Computed values

C14H12MnN2O6 in P21/c was studied in r²SCAN+rVV10, where its average Bader volume of N equals 15.8 Å^3, its average Bader volume of H equals 5.4 Å^3, its average Bader volume of Mn equals 9.7 Å^3, its average Bader volume of C equals 10.0 Å^3 and its average Bader volume of O equals 15.7 Å^3.